crystal  symmetry  functional  remark  result
BaSrTa2O6  Amm2  PET-OMat-S (machine-learned potential)  -  unit cell volume 274.4 Å³; number of formula units Z 2; volume per atom 13.72 Å³
SrLiSb  P4/nmm  r2SCAN meta-GGA  -  unit cell volume (6 atoms) 167.3 Å³
RhNi2La2  Immm  r2SCAN meta-GGA  -  unit cell volume 195.5 Å³; number of atoms in the cell 10; volume per atom 19.55 Å³
MoTa  P4/nmm  EAM (force field)  -  unit cell volume (Z = 2) 66.61 Å³
chalcopyrite GaCuSe2  I-42d  HSE06 hybrid DFT  -  unit cell volume 354.7 Å³; number of formula units Z 4
In4Co2Sc3  P-6  r²SCAN+rVV10  -  unit cell volume (9 atoms) 169.9 Å³
Pb2HgO6S  P-1  r²SCAN+rVV10  -  unit cell volume 320.2 Å³; number of formula units Z 2; volume per atom 16.01 Å³
Cd5P2I4  Cm  r²SCAN+rVV10  -  unit cell volume 750.6 Å³; number of formula units Z 2
SiO2  C2  PET-OMAD-S (machine-learned potential)  -  unit cell volume 414.2 Å³; number of formula units Z 8
Al3InS6  Cm  DFT (PBEsol)  -  unit cell volume (20 atoms) 501.9 Å³
NbW  Cmme  r2SCAN meta-GGA  -  unit cell volume (8 atoms) 134.7 Å³; volume per atom 16.83 Å³
ordered YAl0.25Ga0.75O3  P-1  r2SCAN meta-GGA  -  unit cell volume 215.7 Å³; number of atoms in the cell 20; volume per atom 10.79 Å³
In2CdRbP3  P3m1  r2SCAN meta-GGA  -  unit cell volume 192.1 Å³; number of atoms in the cell 7
ZnPd5Se  P4/mmm  DFT (PBEsol)  -  unit cell volume 106.7 Å³; number of atoms in the cell 7
Ga2WTi2  P4/mbm  r2SCAN meta-GGA  -  unit cell volume 155.5 Å³; number of atoms in the cell 10
AlZr2Au3  P4/mmm  HSE06 hybrid DFT  -  unit cell volume 109.8 Å³; number of formula units Z 1; volume per atom 18.30 Å³
Ca3SnF2  Cmcm  PET-MAD-S 1.6 (machine-learned potential)  -  unit cell volume (Z = 4) 555.8 Å³
RbBS2  R-3c  r²SCAN+rVV10  -  unit cell volume (hexagonal axes) 1907 Å³; number of atoms in the cell 72
BaSi2  P6/mmm  DFT (PBEsol)  -  unit cell volume (3 atoms) 72.52 Å³; volume per atom 24.17 Å³
TiLuNO2  I212121  r²SCAN+D3(BJ)  -  unit cell volume (Z = 4) 222.6 Å³
ordered GeSe0.5S1.5  P2/c  r²SCAN+rVV10  -  unit cell volume (12 atoms) 276.6 Å³; volume per atom 23.05 Å³
cubic MnTlCl3  -  r2SCAN meta-GGA  -  unit cell volume 125.2 Å³; number of atoms in the cell 5; volume per atom 25.05 Å³
Co5Mg2SiB2  P4/mbm  r2SCAN meta-GGA  -  unit cell volume (Z = 2) 203.2 Å³
Ti2Cu3  C2/m  r2SCAN meta-GGA  -  unit cell volume (Z = 2) 136.5 Å³; volume per atom 13.65 Å³
Cu3As2O8  P-1  DFT (PBEsol)  not the ground state  unit cell volume (Z = 1) 154.3 Å³
TaSi3C4  P3m1  DFT (PBEsol)  -  unit cell volume 180.3 Å³; number of formula units Z 2
Ta6InGa  Pm-3  r2SCAN meta-GGA  -  unit cell volume 143.3 Å³; number of formula units Z 1
PtCeSi  I41md  r²SCAN+rVV10  -  unit cell volume 246.3 Å³; number of atoms in the cell 12
Ti2S  P-3m1  GFN1-xTB (tight binding)  -  unit cell volume 50.44 Å³; number of atoms in the cell 3
AgRb2PS4  P-1  HSE06+D3  -  unit cell volume 410.9 Å³; number of atoms in the cell 16
tetragonal LaOCl  -  AM05  -  unit cell volume (6 atoms) 114.8 Å³
TaSnGaO6  P2/c  r²SCAN+rVV10  -  unit cell volume (36 atoms) 398.9 Å³; volume per atom 11.08 Å³